{"compound": "Ca2PdO4", "space_group": "Pbam", "method": "r2SCAN shifted to the HSE06 gap", "calculated onset above band gap [eV]": 0.38, "onset of direct absorption at 10 per μm [eV]": 3.68, "direct absorption at 589 nm [per μm]": 0.00, "efficiency of an ideal solar cell 0.5 μm thick by direct absorption [%]": 5.8}
{"compound": "calcium bismuth selenide CaBi2Se4", "space_group": "Cmcm, No. 63", "method": "r2SCAN shifted to the HSE06 gap with spin–orbit coupling", "calculated onset above band gap [eV]": 0.25, "onset of direct absorption at 10 per μm [eV]": 1.44, "direct absorption at 589 nm [per μm]": 39, "efficiency of an ideal solar cell 0.5 μm thick by direct absorption [%]": 10.2}
{"compound": "silver mercury chloride Ag2HgCl4", "space_group": "I-4, No. 82", "method": "r2SCAN+rVV10 shifted to the HSE06 gap", "calculated onset above band gap [eV]": 0.66, "onset of direct absorption at 10 per μm [eV]": 3.58, "direct absorption at 589 nm [per μm]": 0.00, "efficiency of an ideal solar cell 0.5 μm thick by direct absorption [%]": 9.7}
{"compound": "calcium europium vanadium oxide Ca2EuV2O8", "space_group": "R-3m, No. 166", "method": "r2SCAN shifted to the HSE06 gap", "calculated onset above band gap [eV]": 0.00, "onset of direct absorption at 10 per μm [eV]": 1.48, "efficiency of an ideal solar cell 0.5 μm thick by direct absorption [%]": 26.4}
{"compound": "lithium silver palladium chloride LiAgPdCl6", "space_group": "P42nm, No. 102", "method": "r2SCAN shifted to the HSE06 gap", "calculated onset above band gap [eV]": 0.03, "onset of direct absorption at 10 per μm [eV]": 1.16, "direct absorption at 589 nm [per μm]": 47, "efficiency of an ideal solar cell 0.5 μm thick by direct absorption [%]": 32.4}
{"compound": "Ag2MnGeS4", "space_group": "I-42m, No. 121", "method": "r2SCAN shifted to the HSE06 gap", "calculated onset above band gap [eV]": 0.03, "onset of direct absorption at 10 per μm [eV]": 2.94, "direct absorption at 589 nm [per μm]": 3.1, "efficiency of an ideal solar cell 0.5 μm thick by direct absorption [%]": 22.8}
{"compound": "CuCoSiS4", "space_group": "Imma, No. 74", "method": "r2SCAN shifted to the HSE06 gap", "calculated onset above band gap [eV]": 0.25, "onset of direct absorption at 10 per μm [eV]": 1.97, "direct absorption at 589 nm [per μm]": 19, "efficiency of an ideal solar cell 0.5 μm thick by direct absorption [%]": 24.9}
{"compound": "silver scandium sulfide AgScS2", "space_group": "R3m, No. 160", "method": "r2SCAN shifted to the HSE06 gap", "calculated onset above band gap [eV]": 0.70, "onset of direct absorption at 10 per μm [eV]": 3.16, "direct absorption at 589 nm [per μm]": 0.00, "efficiency of an ideal solar cell 0.5 μm thick by direct absorption [%]": 2.5}
{"compound": "K2SrCd2Se4", "space_group": "C2/m", "method": "r2SCAN+rVV10 shifted to the HSE06 gap", "calculated onset above band gap [eV]": 0.23, "onset of direct absorption at 10 per μm [eV]": 3.53, "direct absorption at 589 nm [per μm]": 0.00, "efficiency of an ideal solar cell 0.5 μm thick by direct absorption [%]": 15.5}
{"compound": "NbV5(PO4)6", "space_group": "P1, No. 1", "method": "r2SCAN+U shifted to the HSE06 gap", "calculated onset above band gap [eV]": 0.21, "onset of direct absorption at 10 per μm [eV]": 2.62, "direct absorption at 589 nm [per μm]": 1.7, "efficiency of an ideal solar cell 0.5 μm thick by direct absorption [%]": 15.7}
{"compound": "Y2H4S", "space_group": "R-3m, No. 166", "method": "r2SCAN shifted to the HSE06 gap", "calculated onset above band gap [eV]": 0.24, "onset of direct absorption at 10 per μm [eV]": 3.06, "direct absorption at 589 nm [per μm]": 0.00, "efficiency of an ideal solar cell 0.5 μm thick by direct absorption [%]": 17.4}
{"compound": "(NH4)2C6O8N6", "space_group": "C2/m", "method": "r2SCAN+rVV10 shifted to the HSE06 gap", "calculated onset above band gap [eV]": 0.33, "onset of direct absorption at 10 per μm [eV]": 2.05, "efficiency of an ideal solar cell 0.5 μm thick by direct absorption [%]": 18.7}
{"compound": "PuSbO4(OH)2", "space_group": "P-1, No. 2", "method": "r2SCAN shifted to the HSE06 gap", "calculated onset above band gap [eV]": 0.32, "onset of direct absorption at 10 per μm [eV]": 3.88, "direct absorption at 589 nm [per μm]": 0.00, "efficiency of an ideal solar cell 0.5 μm thick by direct absorption [%]": 6.8}
{"compound": "barium silver bismuth selenide BaAgBiSe3", "space_group": "P21/m, No. 11", "method": "r2SCAN+rVV10 shifted to the HSE06 gap", "calculated onset above band gap [eV]": 0.64, "onset of direct absorption at 10 per μm [eV]": 2.75, "direct absorption at 589 nm [per μm]": 0.84, "efficiency of an ideal solar cell 0.5 μm thick by direct absorption [%]": 16.5}
{"compound": "FrLiZnPo2", "space_group": "I-4m2, No. 119", "method": "r2SCAN shifted to the HSE06 gap with spin–orbit coupling", "calculated onset above band gap [eV]": 0.11, "onset of direct absorption at 10 per μm [eV]": 1.96, "direct absorption at 589 nm [per μm]": 14, "efficiency of an ideal solar cell 0.5 μm thick by direct absorption [%]": 17.9}
{"compound": "mercury cadmium selenide HgCdSe2", "space_group": "Pmn21, No. 31", "method": "r2SCAN+rVV10 shifted to the HSE06 gap", "calculated onset above band gap [eV]": 0.05, "onset of direct absorption at 10 per μm [eV]": 2.18, "direct absorption at 589 nm [per μm]": 9.5, "efficiency of an ideal solar cell 0.5 μm thick by direct absorption [%]": 20.3}